DFT results

Crystal & Space group & Theory & Result & measured \\
\hline
monoclinic Sc2NiGeSi & C2/m & r2SCAN & ΔE_hull 2 meV per atom; cohesive energy (E_coh) 5.15 eV per atom; DOS at EF 0.44 per eV per atom; γ_band 5.20 mJ/(mol K²); ρ 5.03 g/cm3 & - \\
cubic Ag3ZrF8 & Pm-3m & r2SCAN & ΔE_hull 58 meV per atom; cohesive energy (E_coh) 4.15 eV per atom; DOS at EF 0.70 per eV per atom; γ_band 19.8 mJ/(mol K²); ρ 5.82 g/cm3 & - \\
cubic FeAl12 & Im-3 & r2SCAN & ΔE_hull 24 meV per atom; cohesive energy (E_coh) 3.72 eV per atom; DOS at EF 0.21 per eV per atom; γ_band 6.5 mJ/(mol K²); ρ 3.08 g/cm3 & - \\
orthorhombic ScTaB4 & Immm & r2SCAN & ΔE_hull 0.0 meV per atom; cohesive energy (E_coh) 7.07 eV per atom; DOS at EF 0.11 per eV per atom; γ_band 1.62 mJ/(mol K²); ρ 7.96 g/cm3; formation enthalpy with spin-orbit coupling -0.946 eV per atom & - \\
tetragonal TiV2Pt9 & P4/mmm & r2SCAN & ΔE_hull 0.0 meV per atom; cohesive energy (E_coh) 6.09 eV per atom; DOS at EF 0.68 per eV per atom; γ_band 19.2 mJ/(mol K²); ρ 17.67 g/cm3; formation enthalpy with spin-orbit coupling -0.638 eV per atom & - \\
beta-PdBi2 & - & r2SCAN+rVV10 & ΔE_hull 49 meV per atom; cohesive energy (E_coh) 3.35 eV per atom; DOS at EF 0.42 per eV per atom; γ_band 2.94 mJ/(mol K²); ρ 11.79 g/cm3; formation enthalpy with spin-orbit coupling -0.139 eV per atom & Sommerfeld coefficient = 7.56 mJ/(mol K²) (β, single crystal, specific heat), density = 11.87 g/cm³ (β, X-ray density) \\
orthorhombic ordered V3Sn0.5Ge0.5 & Amm2 & r2SCAN & ΔE_hull 78 meV per atom; cohesive energy (E_coh) 4.58 eV per atom; DOS at EF 0.73 per eV per atom; γ_band 6.88 mJ/(mol K²); ρ 7.13 g/cm3; formation enthalpy with spin-orbit coupling -0.188 eV per atom & - \\
orthorhombic CsYAuTe3 & Cmcm & r2SCAN+rVV10 & ΔE_hull 50 meV per atom; cohesive energy (E_coh) 3.83 eV per atom; DOS at EF 0.43 per eV per atom; γ_band 6.12 mJ/(mol K²); ρ 6.39 g/cm3; formation enthalpy with spin-orbit coupling -1.095 eV per atom & - \\